DFT results

Q: What does DFT (r2SCAN) give for hexagonal Hg3Mg5 (space group P6_3/mcm)?
A: The 300 K resistivity of 8-nm-wide square nanowires calculated with the r²SCAN functional is 26.2 μΩ-cm.